- Sc2Pd2Ga3Ge in Cm: r2SCAN elastic constant C46 1.0 GPa
- monoclinic Sc₄AsPS₂ in P2/m: r2SCAN average volume per atom 18.7 Å³ per atom
- BeCd3S2Se2 in R3m: OFR2 average volume per atom 23.7 Å³ per atom
- monoclinic Pb₂Sr₃Ba₃SbGe₃ in C2, -1% biaxial strain in the (010) plane: PBEsol density of states within about 0.4 eV of the Fermi energy 0.541 states/eV per atom, strain energy 1.559 meV per atom, ⟨σ∥⟩ (tension positive) -0.771 GPa
- cubic Mg₃BeTe₄ in P4̄3m: SevenNet-l3i5 (machine-learned potential) E_f -0.73 eV/atom
- RbHB2P2O9 in P21/c: r²SCAN + SOC spin splitting ΔEVB 0.00 meV, linear spin-splitting coefficient for holes 0.00 eV Å, magnitude of the conduction-band spin splitting 0.00 meV, spin-splitting coefficient α for conduction electrons 0.00 eV Å
- CdBiAsO5 in P-1: HSE06+BSE Eb (lowest direct exciton) 0.529 eV, n at 589 nm including e–h interaction 2.235
- anorthite (CAS2) in P1̄, valence-band holes: r²SCAN + SOC (remark: The holes are so heavy that they may hop rather than move in bands, which the calculation assumes) thermopower S with 1e+18 carriers/cm³ at 900 K 834 μV K⁻¹, thermopower S with 1e+19 carriers/cm³ at 900 K 636 μV K⁻¹, thermopower S with 1e+20 carriers/cm³ at 900 K 437 μV K⁻¹, thermopower S with 1e+21 carriers/cm³ at 900 K 239 μV K⁻¹
- monoclinic potassium chlorate: r2SCAN mean atoms-in-molecules (AIM) basin volume for K 19.8 Å^3, mean atoms-in-molecules (AIM) basin volume for Cl 12.3 Å^3, mean atoms-in-molecules (AIM) basin volume for O 17.3 Å^3
- orthorhombic AgNTe₂ (110) in Cmmm, top layer half a plane of Te, then Ag, pattern: 1 of 2 that end so: r²SCAN+rVV10 E_surf 0.27 J m-2
- tetragonal Ga₂Pd₂La in P4/nmm, neutral Ga vacancy, site 2c at 0.25 0.25 0.88, Ga-rich: r2SCAN formation energy 1.66 eV
- trigonal Mn₂YO₆ in P3̄1m: r²SCAN+U elastic shear modulus 58.6 GPa, modulus of elasticity 157 GPa, transverse contraction ratio 0.34, density 4.82 g cm⁻³, bulk modulus −V(∂P/∂V) 163 GPa, universal anisotropy index (5G_V/GR + KV/KR − 6) 1.1
- In(OH)3 in R-3: r2SCAN average volume per atom 9.0 Å³ per atom
- gamma-titanium aluminide in P4/mmm: r2SCAN average volume per atom 16.1 Å³ per atom
- orthorhombic Ga₆ScY₅La₃ in F222: PET-MAD-S 1.6 (machine-learned potential) isotropic aggregate VS 1.744 km s⁻¹, Debye temperature (elastic) 195.2 K
- AuSe homobilayer: r²SCAN+rVV10 (remark: this method failed a lab check: work of separation) work of separation 0.405 J m-2